Calculated properties

compound; space group; method; result
HNaO4Se; P2_1/c; DFT-r2SCAN; "energy above hull 0.0 meV/atom; cohesive energy 3.62 eV/atom; density 3.07 g/cm³"
C8H8Cl4N4Pt; Cmce; r2SCAN+rVV10 shifted to the HSE06 gap; "refractive index at long wavelengths 1.94; electronic permittivity 3.77; refractive index at 589 nm 2.01; birefringence at long wavelengths 0.203; birefringence at 589 nm 0.222; Abbe number 18"